DFT results

Task: estimate the r2SCAN meta-GGA result for the (101̄0) surface plane of hexagonal Laves phase YOs₂ (terminated by Y₂Os over 2 Os).
Answer: surface energy 2.2 J m⁻²

In experiments on Al (Fm-3m), the mean surface energy is 0.98 J/m² (crystal-vapor).
Q: What does r2SCAN meta-GGA give for the (311) surface plane of α-Al?
A: The surface energy is 1.1 J m⁻².

Q: What does r²SCAN+rVV10 give for the (301) surface plane of CdIn₄P₄Se in I4̄?
A: The surface energy is 0.9 J m⁻².

Task: estimate the r2SCAN meta-GGA result for the (103) surface plane of CaCu₂P₂ in I4/mmm.
Answer: surface energy 0.4 J m⁻²

Task: estimate the r2SCAN meta-GGA result for the (011) surface plane of MoTe₂O₇ in P2₁/c.
Answer: surface energy 0.4 J m⁻²

Task: estimate the PET-OMAD-S (machine-learned potential) result for the (001) surface plane of Au₄Si in C222₁ (3.9 Å slab) (remark: doubtful).
Answer: surface energy 1.2 J m⁻²

Q: What does r²SCAN+rVV10 give for the (102) surface plane of AgCuSnTe₃ in P2₁/m?
A: The surface energy is 0.3 J m⁻².

Q: What does r2SCAN meta-GGA give for the (110) surface plane of Cs₃AlO₃ in C2/m (remark: perhaps lowered by a distortion)?
A: The surface energy is 0.2 J m⁻².

Q: What does r2SCAN meta-GGA give for the (110) surface of ErPt7 in Fm-3m?
A: The surface energy is 1.8 J m⁻².

Q: What does r²SCAN+rVV10 give for the (100) surface plane of Rb₃NbTe₂Se₂ in Fmm2?
A: The surface energy is 0.3 J m⁻².

Task: estimate the r²SCAN+rVV10 result for the (10-1) surface of Cu15Cd8TiSn8Te16S16 in P1.
Answer: surface energy 0.5 J m⁻²

Q: What does r2SCAN meta-GGA give for the (111) surface of Sc4CoZn3 in Im-3m?
A: The surface energy is 1.6 J m⁻².

Q: What does r²SCAN+rVV10 give for the (100) surface plane of BiSbS₃ in Pnma (terminated by S over Sb)?
A: The surface energy is 0.3 J m⁻².

Q: What does HISS give for the (100) surface of PtTe5 in P2/m (5.1 Å film) (remark: doubtful: it includes the strain energy of another functional's geometry)?
A: The surface energy is 0.4 J m⁻².

Q: What does r2SCAN meta-GGA give for the (101) surface of EuPdGa3 in Cmcm (ending in Ga over EuPdGa)?
A: The surface energy is 1.2 J m⁻².

Task: estimate the r2SCAN meta-GGA result for the (010) surface plane of Zr₃Rh₇Si₄ in C2/m (terminated by Zr₃Rh₇Si₄ over Zr₃Rh₇Si₄).
Answer: surface energy 2.3 J m⁻²

Q: What does r2SCAN meta-GGA give for the (100) surface plane of CoAuCu₄Sn₆ in C2/m (12.5 Å slab)?
A: The surface energy is 1.1 J m⁻².

Task: estimate the DFT (PBEsol) result for the (112̄0) surface plane of Au₃Zn in P6̄m2 (5.8 Å slab).
Answer: surface energy 1.1 J m⁻²

Q: What does r2SCAN meta-GGA give for the (201) surface plane of La₂Pd₂O₅ in P4₂/m?
A: The surface energy is 1.2 J m⁻².

Task: estimate the r2SCAN meta-GGA result for the (0001) surface of BiAlIrO6 in P-31c (ending in half a plane of Bi over 3 O).
Answer: surface energy 0.7 J m⁻²

Q: What does r2SCAN meta-GGA give for the (112̄) surface plane of La₅Sn₂O₁₂ in C2/m (terminated by O over SnO₄, O and 5 La)?
A: The surface energy is 0.7 J m⁻².

Q: What does r2SCAN meta-GGA give for the (100) surface plane of UCuBi₂ in P4/nmm (4.5 Å slab) (remark: not the ground state; doubtful: it includes the strain energy of another functional's geometry)?
A: The surface energy is 0.4 J m⁻².

Q: What does r2SCAN meta-GGA give for the (101) surface plane of SrCuV₂O₇ in Pnma (terminated by 2 O over Cu (out of CuV), V (out of CuV), 2 O and 2 O)?
A: The surface energy is 0.7 J m⁻².

Q: What does r2SCAN meta-GGA give for the (001) surface plane of HfSnO₄ in P2/m?
A: The surface energy is 1.5 J m⁻².

Q: What does r²SCAN+rVV10 give for the (001) surface plane of Rh₂Sn in Pnma?
A: The surface energy is 2.0 J m⁻².

Task: estimate the r2SCAN meta-GGA result for the (112) surface plane of Mn₅Co₂ in C2/m.
Answer: surface energy 2.0 J m⁻²

Task: estimate the r2SCAN meta-GGA result for the (001) surface plane of Ba₅In₅O₁₂ in P1̄ (terminated by a half layer of O over BaInO).
Answer: surface energy 0.4 J m⁻²

Task: estimate the r2SCAN meta-GGA result for the (102) surface of Co2Al9 in P21/c (no spin).
Answer: surface energy 1.5 J m⁻²

Q: What does SOGGA give for the (010) surface plane of CaBi₂O₄ in C2/m (8.8 Å slab) (remark: doubtful: it includes the strain energy of another functional's geometry)?
A: The surface energy is 0.9 J m⁻².

Q: What does r2SCAN meta-GGA give for the (100) surface plane of Hf₂Al in I4/mcm (terminated by a half layer of Al over Hf)?
A: The surface energy is 2.2 J m⁻².

Q: What does r2SCAN meta-GGA give for the (0001) surface plane of La₄Hf₃O₁₂ in R3̄?
A: The surface energy is 1.0 J m⁻².

Q: What does r2SCAN meta-GGA give for the (101̄0) surface plane of Nb₄GaC₃ in P6₃/mmc?
A: The surface energy is 2.2 J m⁻².